| compound | symmetry | method | result |
|---|---|---|---|
| monoclinic Ir₃PtGe₂Si₂ | Pm, no. 6 | PBEsol | cell volume V 119.6 Å³; number of atoms in the cell 8; volume per atom 14.95 Å³ |
| monoclinic Hf₅Sc₃YGe₈Se₂₄ | Cm, no. 8 | r2SCAN | cell volume V 2137 Å³; number of formula units Z 2 |
| rhombohedral Al₃PtLi₂O₆ | R3̄m, no. 166 | PBEsol | cell volume V (hexagonal axes) 316.8 Å³; number of formula units Z 3; volume per atom 8.800 Å³ |
| monoclinic FeBa₂O₄ | P2₁/c, no. 14 | r²SCAN+U | cell volume V (28 atoms) 476.0 Å³ |
| cubic IrNaCs₂F₆ | Fm3̄m, no. 225 | LDA | cell volume V 603.5 Å³; number of atoms in the cell 40 |
| monoclinic NbTa₅C₆ | C2/m, no. 12 | PET-OMAD-S (machine-learned potential) | cell volume V (24 atoms) 263.0 Å³ |
| rhombohedral NbTi₄C₃N₂ | R3m, no. 160 | r2SCAN | cell volume V (hexagonal axes) 303.3 Å³; number of formula units Z 3 |
| silicon-I | - | optB86b-vdW | cell volume V (8 atoms) 162.4 Å³ |